Simulation summary

r2SCAN+rVV10 run on Cs2Rb5O2Br3 [I4/mmm] finished: electric field gradient Vzz at Cs = -15.2 ×10²¹ V/m², Cs-site field-gradient asymmetry parameter = 0.00, magnitude of the Cs quadrupole coupling constant = 1.26 MHz, maximum cesium nuclear quadrupole resonance (NQR) frequency = 0.270 MHz, electric field gradient Vzz at O = -0.153 ×10²¹ V/m², O-site field-gradient asymmetry parameter = 0.00
PBEsol+U run on ordered Sr3.5Ca0.5RhO6 [R32, no. 155] (remark: without LO-TO splitting) finished: highest phonon wavenumber at q = 0 (without LO–TO splitting) = 567 1/cm